formula	space group	case	theory	result	experiment
Cs2LiPO4	Cmc21	-	r²SCAN	mass density 4.30 g/cm³; ΔE vs. competing phases -20 meV/atom; cohesion energy 4.66 eV per atom	-
InAu2Sc2	No. 127	-	r²SCAN	mass density 9.83 g/cm³; ΔE vs. competing phases -30 meV/atom; cohesion energy 4.28 eV per atom; DOS at E_F 0.46 per eV per atom	-
KH	Fm-3m	-	r²SCAN	mass density 1.47 g/cm³; ΔE vs. competing phases -90 meV/atom; cohesion energy 1.88 eV per atom	density = 1.4 g/cm³, cohesive energy = 88 kcal/mol
ZnPtSb	No. 216	-	r²SCAN	mass density 10.69 g/cm³; cohesion energy 3.70 eV per atom; DOS at E_F 0.326 per eV per atom	-
Ta2BaKS6	No. 164	-	r²SCAN	mass density 4.98 g/cm³; cohesion energy 5.21 eV per atom; DOS at E_F 0.03 per eV per atom	-
BaAuBi	P63/mmc	-	r²SCAN	mass density 9.10 g/cm³; cohesion energy 3.51 eV per atom; DOS at E_F 0.039 per eV per atom	-
arsenopyrite-type RuSbTe	No. 14	-	r²SCAN	mass density 8.69 g/cm³; cohesion energy 4.06 eV per atom	density = 8.87 g/cm³ (arsenopyrite type, 298 K, X-ray density)
LaI2	No. 11	-	r²SCAN+rVV10	mass density 5.26 g/cm³; cohesion energy 3.99 eV per atom	-
Rh2KP2	No. 139	-	GGA-PBE	mass density 4.98 g/cm³; cohesion energy 4.62 eV per atom; DOS at E_F 0.30 per eV per atom	-
Hf2SCl2	No. 166	-	r²SCAN+rVV10	mass density 7.88 g/cm³; ΔE vs. competing phases 135 meV/atom; cohesion energy 5.51 eV per atom	-
BiIn2	No. 194	-	r²SCAN+rVV10	mass density 8.58 g/cm³; cohesion energy 2.59 eV per atom; DOS at E_F 0.42 per eV per atom	-
Ga9Ni11	No. 83	non-spin-polarized	r²SCAN	mass density 8.96 g/cm³; cohesion energy 4.18 eV per atom; DOS at E_F 0.567 per eV per atom	-
Au3Mg2K	No. 191	-	r²SCAN	mass density 8.32 g/cm³; ΔE vs. competing phases 109 meV/atom; cohesion energy 2.82 eV per atom; DOS at E_F 0.29 per eV per atom	-
Al2CdSeS3	No. 7	-	r²SCAN	mass density 3.41 g/cm³; ΔE vs. competing phases 4 meV/atom; cohesion energy 3.92 eV per atom	-
BaYO(BO3)	P-6	-	r²SCAN	mass density 4.92 g/cm³; cohesion energy 6.67 eV per atom	-
CsP	No. 19	-	r²SCAN+rVV10	mass density 4.00 g/cm³; ΔE vs. competing phases 14 meV/atom; cohesion energy 2.74 eV per atom	-
BaSnF4	P4/nmm	-	optB86b-vdW	mass density 5.35 g/cm³; ΔE vs. competing phases -29 meV/atom	density = 5.15 g/cm³ (tetragonal, X-ray density)
LiBO2	No. 33	-	GGA-PBEsol	mass density 2.87 g/cm³	LiBO2 (phase not stated): density = 2.18 g/cm³ (298 K, monoclinic)
tetragonal BiOI	P4/nmm	-	r²SCAN+D4	mass density 7.83 g/cm³; ΔE vs. competing phases -35 meV/atom	density = 7.922 g/cm³ (tetragonal, 298 K)
Os2BaSb2	No. 139	-	r²SCAN+rVV10	mass density 10.43 g/cm³; ΔE vs. competing phases 418 meV/atom; cohesion energy 5.13 eV per atom; DOS at E_F 0.34 per eV per atom	-
SnIBr	No. 62	-	optB86b-vdW	mass density 5.36 g/cm³; ΔE vs. competing phases -5 meV/atom	-
Sn2FeMn2	No. 12	-	r²SCAN	mass density 7.39 g/cm³; cohesion energy 3.52 eV per atom; DOS at E_F 0.627 per eV per atom	-
MoFe7O12	No. 12	-	r²SCAN+U	mass density 5.10 g/cm³; ΔE vs. competing phases 60 meV/atom	-
NaK2Sb	No. 194	-	r²SCAN+rVV10	mass density 2.51 g/cm³; ΔE vs. competing phases -12 meV/atom; cohesion energy 2.02 eV per atom	-
ε-TiH2	No. 139	-	r²SCAN	mass density 3.89 g/cm³; ΔE vs. competing phases -64 meV/atom; cohesion energy 3.66 eV per atom; DOS at E_F 0.29 per eV per atom	density = 3.9 g/cm³ (tetragonal); TiH2 (phase not stated): cohesive energy = 3.59 eV per atom
GaNaO2	No. 166	-	r²SCAN	mass density 5.08 g/cm³; ΔE vs. competing phases 16 meV/atom; cohesion energy 4.44 eV per atom	GaNaO2 (β-NaFeO2 type, Pna21): density = 3.91 g/cm³
Ca2C2S	No. 129	-	r²SCAN	mass density 2.39 g/cm³; ΔE vs. competing phases 70 meV/atom; cohesion energy 5.52 eV per atom	-
LaS	No. 194	-	GGA-PBEsol	mass density 5.652 g/cm³; mean nearest-neighbour distance 2.937 Å; cell parameter a 3.985 Å; c lattice constant 7.304 Å; mean S-site bond distance (CN = 6) 2.937 Å	LaS (cubic, Fm-3m): density = 5.61 g/cm³ (298 K)
AgYGe	No. 189	-	r²SCAN	mass density 7.22 g/cm³; ΔE vs. competing phases -69 meV/atom; cohesion energy 4.34 eV per atom; DOS at E_F 0.10 per eV per atom	-
LaIrAl	P4/nmm	-	GGA-PBE	mass density 8.56 g/cm³; ΔE vs. competing phases 81 meV/atom; cohesion energy 5.74 eV per atom; DOS at E_F 0.75 per eV per atom	-
NbBr5	No. 12	-	r²SCAN+D4	mass density 4.23 g/cm³; ΔE vs. competing phases -105 meV/atom	NbBr5 (phase not stated): density = 4.36 g/cm³
K3AsS4	No. 62	-	r²SCAN+rVV10	mass density 2.42 g/cm³; ΔE vs. competing phases -55 meV/atom; cohesion energy 3.32 eV per atom	-